Calculated properties

crystal	symmetry	system	functional	Λ$_{50}$ at 600 K (phonon BTE, MLIP) [nm]
actinium tantalum oxide (AcTaO$_{4}$)	I4$_{1}$/a, #88	temperature: 600	Boltzmann equation in PET-MAD (on a structure that the potential relaxed and DFT didn't)	6.7